DFT results

r2SCAN run on Pt₂CoNiAl₆ in #6 finished: shortest distance from Pt to its first shell of neighbours = 2.452 Å, longest distance from Pt to its first shell of neighbours = 2.907 Å